Mn2CoB2 (P4/mbm); r²SCAN+SOC; orbital moments (spins along c, Co): 0.047 μB; orbital moments (spins along a, Co): 0.052 μB
Sr3Ni4In2 (C2/m); r²SCAN; unscreened plasma energy of free electrons: 3.53 eV; least unscreened plasma energy over polarisations: 2.05 eV; lowest plasmon: 10.91 eV; plasmonic quality −ε1/ε2 at 633 nm: 0.29; sunlight absorbed by an opaque piece: 42 %; daylight through a 10 nm film: 35 %
HgScCl3 (R-3); r²SCAN+rVV10; energy of formation: -1.9 eV/atom
YNbO4 (P2/c), holes; r²SCAN+SOC; Seebeck coefficient at 300 K (doping 1e+18 per cm³): 595 μV/K; Seebeck coefficient at 300 K (doping 1e+19 per cm³): 397 μV/K; Seebeck coefficient at 300 K (doping 1e+20 per cm³): 209 μV/K; Seebeck coefficient at 300 K (doping 1e+21 per cm³): 82 μV/K